DFT results

Q: What does DFT-r2SCAN give for the (021) surface of TiGe2 (Cmcm) (slab: large)?
A: The adsorption energy of F by r2SCAN is -1.22 eV.

Task: estimate the DFT-r2SCAN result for the Co<sub>9</sub>PtAl<sub>5</sub>Te<sub>2</sub>(001) surface (I4mm).
Answer: adsorption energy of F by r2SCAN 0.79 eV